Simulation summary

[r2SCAN meta-GGA] Ca3Au4Si2 in No. 12: interband ε2 (0.5 eV) = 62, interband ε2 (0.75 eV) = 45, interband ε2 (1 eV) = 41, interband ε2 (1.25 eV) = 28, interband ε2 (1.5 eV) = 18, interband ε2 (2 eV) = 13
[SevenNet-0 (machine-learned potential)] MgCd7O8 in No. 156, substitutional Cu impurity at the Cd site (site 2 of 3), 1 in 21: substitution energy = 1.68 eV